{"formula": "InAgPd2Sc4", "sg": "R-3m", "case": "under biaxial strain of -1% in the (11-20) plane", "xc": "DFT-r2SCAN", "c-axis lattice parameter [Å]": 23.33, "ρ [g cm⁻³]": 6.603, "average nearest-neighbor distance ⟨d_NN⟩ [Å]": 2.865, "smallest first-neighbour distance of scandium [Å]": 2.827, "largest Sc–ligand distance in the first coordination shell [Å]": 3.380, "(11-20) out-of-plane strain [%]": 1.030}
{"formula": "Ga2CoNb", "sg": "P4/mmm", "case": "uniaxial [100] strain of -1%", "xc": "DFT-r2SCAN", "c-axis lattice parameter [Å]": 6.699, "ρ [g cm⁻³]": 8.693, "average nearest-neighbor distance ⟨d_NN⟩ [Å]": 2.556, "smallest first-neighbour distance of niobium [Å]": 2.829, "largest Nb–ligand distance in the first coordination shell [Å]": 2.900, "average transverse strain [%]": 0.324}
{"formula": "MnWCaP2", "sg": "I-4m2", "case": "uniaxial [100] strain of -1%", "xc": "DFT-PBEsol", "c-axis lattice parameter [Å]": 10.57, "ρ [g cm⁻³]": 7.015, "average nearest-neighbor distance ⟨d_NN⟩ [Å]": 2.502, "smallest first-neighbour distance of tungsten [Å]": 2.366, "largest W–ligand distance in the first coordination shell [Å]": 2.371, "average transverse strain [%]": 0.494}
{"formula": "Al6As5Sb", "sg": "P3m1", "xc": "DFT-r2SCAN", "remark": "doubtful: two programs disagree under PBEsol", "c-axis lattice parameter [Å]": 20.09}